First-principles data

Li2CaCdSb2 in Pmc2_1 was studied in r²SCAN, where its mean Bader basin volume V_Bader of Li equals 4.4 Å3, its mean Bader basin volume V_Bader of Ca equals 15.2 Å3, its mean Bader basin volume V_Bader of Cd equals 25.1 Å3 and its mean Bader basin volume V_Bader of Sb equals 49.6 Å3.
Within r²SCAN, Ba2PdPt4As3 in P-4m2 is found to have a mean Bader basin volume V_Bader of Ba of 23.3 Å3, a mean Bader basin volume V_Bader of Pd of 18.2 Å3, a mean Bader basin volume V_Bader of Pt of 22.3 Å3 and a mean Bader basin volume V_Bader of As of 18.4 Å3.
Mo2CrSi in P42/mmc was studied in r²SCAN, where its mean Bader basin volume V_Bader of Mo equals 14.7 Å3, its mean Bader basin volume V_Bader of Cr equals 11.3 Å3 and its mean Bader basin volume V_Bader of Si equals 15.0 Å3.
BiNi2InO6 in R3 was studied in r2SCAN+U, where its mean Bader basin volume V_Bader of Bi equals 13.2 Å3, its mean Bader basin volume V_Bader of Ni equals 8.9 Å3, its mean Bader basin volume V_Bader of In equals 11.9 Å3 and its mean Bader basin volume V_Bader of O equals 12.2 Å3.